InAlN2 (P3m1), at 2.5 GPa; PBEsol on HSE06 bands + SOC; electron mobility averaged over all directions at 300 K 934.9 cm²/(V s); basal-plane electron mobility at 300 K 907.9 cm²/(V s); electron mobility along the c axis at 300 K 989.0 cm²/(V s); directionally averaged hole mobility at 300 K 37.26 cm²/(V s); μ_h in the basal plane at 300 K 47.61 cm²/(V s); hole mobility parallel to c at T = 300 K 16.55 cm²/(V s)